| formula | space group | case | theory | remark | defect formation enthalpy ΔHf [eV] |
|---|---|---|---|---|---|
| triclinic LiH2C5O4 | P-1 | neutral Li vacancy (VLi), Li-rich limit | r2SCAN meta-GGA | - | 6.0 |
| tetragonal WCoNi2 | I-4m2 | neutral Ni antisite on the W site (NiW), 32-atom simulation cell, with respect to the elemental phases | AM05 | doubtful: it includes the strain energy of another functional's geometry | 1.0 |
| cubic Fr2AgF6 | Fm-3m | neutral Cu at an interstitial site (Cu_i), 36-atom simulation cell, with respect to the elemental phases | r2SCAN-L | doubtful: it includes the strain energy of another functional's geometry | -6.5 |
| Sc2ZrN3 | P-3m1 | neutral Sc vacancy, Sc-rich | r2SCAN meta-GGA | - | 5.0 |
| monoclinic Pd4CuIn | C2/m | neutral Cu antisite on the Pd site (CuPd) (next to 2 Cu, 3 In and 7 Pd), 36-atom simulation cell, with respect to the elemental phases | r2SCAN meta-GGA | - | 0.3 |
| orthorhombic Ru2PtCuAl2 | Cmmm | neutral Ru antisite on the Cu site (RuCu), 24-atom simulation cell, with respect to the elemental phases | GGA-PBEsol | - | 0.5 |
| Y8CTe3S3 | R-3m | neutral Te-on-Y antisite (5-fold site), 30-atom cell, from the pure elements | DFT-LDA | doubtful: it includes the strain energy of another functional's geometry | 1.7 |
| orthorhombic Cd2ZnS3 | Pmn21 | neutral Cd vacancy (VCd) (site 2 of 2), 24-atom simulation cell, with respect to the elemental phases | PET-OMat-S+D3(BJ) (machine-learned potential) | - | 4.0 |